Simulation summary

Within r2SCAN+rVV10, La₆GaTe₅ in No. 12 is found to have a mean atomic volume of 33.5 Å^3/atom.